Computed values

| crystal | symmetry | functional | result |
|---|---|---|---|
| Sc3NiC4 | Immm | r2SCAN meta-GGA | total magnetic moment per atom 0.00 μ_B/atom |
| MnPdGa2 | P4/mmm | r2SCAN meta-GGA | E_f -0.38 eV/atom |